Computed values

crystal & functional & remark & n-type Schottky barrier [eV] & p-type Schottky barrier [eV] \\
\hline
film of hexagonal Ti (0001) on monoclinic HfZrO$_4$ (102) [ferroelectric hafnia (210)] & r²SCAN+rVV10 with HSE06 band edges & this method failed a lab check: a barrier's change between two metals on one substrate & 0.933 & 4.79 \\